| formula | symmetry | experiment | functional | remark | result |
|---|---|---|---|---|---|
| PtTe₂ | Fd-3m | PtTe2 (moncheite, P-3m1): density 10.16 g/cm³ | DFT (r2SCAN) | - | theoretical density 8.430 g/cm^3; average nearest-neighbor distance 2.692 Å; unit-cell edge length a 11.24 Å; Te-site bond length averaged over the 3 nearest neighbours 2.692 Å |
| OF₂ | Aea2 | - | DFT (r2SCAN) | - | theoretical density 1.90 g/cm^3; signed distance to the hull of all other phases (positive above) 86 meV per atom; E_coh 1.47 eV atom⁻¹ |
| Ga₂Sb₂Se₃ | R3m | - | r2SCAN+D4 | - | theoretical density 5.43 g/cm^3; signed distance to the hull of all other phases (positive above) 184 meV per atom |
| BaGaBi₂ | C2/c | - | r2SCAN+rVV10 | - | theoretical density 7.97 g/cm^3; signed distance to the hull of all other phases (positive above) 49 meV per atom; E_coh 3.18 eV atom⁻¹; electronic DOS g(E_F) 0.43 per eV per atom |
| La₂SiO₄ | P2₁ | - | DFT (r2SCAN) | - | theoretical density 5.45 g/cm^3; signed distance to the hull of all other phases (positive above) 154 meV per atom; E_coh 6.65 eV atom⁻¹; electronic DOS g(E_F) 0.10 per eV per atom |
| non-crystalline La₀.₄Nb₀.₃₇Ba₀.₂₃O₁.₇₅₅ | - | - | r2SCAN+rVV10 | a learned potential made the glass | density (d) 5.327 g/cm^3; Young's modulus (Y) 58.241 GPa; ⟨CN_cation⟩ 6.353; bond length averaged over all bonds 2.384 Å; E_form -3.338 eV atom⁻¹ |
| K₃LiBe₂F₈ | P-3m1 | - | DFT (r2SCAN) | - | theoretical density 2.73 g/cm^3; E_coh 4.67 eV atom⁻¹ |
| Nb₂SnC MAX phase | P6₃/mmc | density 8.4 g/cm³ (theoretical density from lattice parameters) | DFT (r2SCAN) | - | theoretical density 8.26 g/cm^3; signed distance to the hull of all other phases (positive above) -32 meV per atom; E_coh 6.42 eV atom⁻¹; electronic DOS g(E_F) 0.41 per eV per atom |